Calculations on SrTi(BO3)2 in #148 with r2SCANh yield an atomic volume of 11.2 A^3/atom.
With r2SCAN, we obtain for ScB3C in #65 an atomic volume of 9.8 A^3/atom.